## WPbO₄ in Pnna
MACE-MPA-0 (machine-learned potential) results
volume of the unit cell: 359.1 Å³
number of atoms in the cell: 24

## LiTl₂CuSiTe₄ in Cm
r2SCAN+rVV10 results
unit cell volume: 503.5 Å³
number of atoms in the cell: 18

## Al₄In₄Sb₅As₃ in P3m1
PET-OMat-S (machine-learned potential) results
cell volume V: 491.1 Å³
number of formula units Z: 1
volume per atom: 30.69 Å³

## CrTiN₂ in I4₁/amd
r²SCAN results
unit cell volume: 147.4 Å³
number of atoms in the cell: 16